Crystal  Symmetry  Functional  Unit cell volume [Å³]  Number of formula units Z
Tm(SeO3)F  P21/c  r²SCAN+rVV10  305.8  4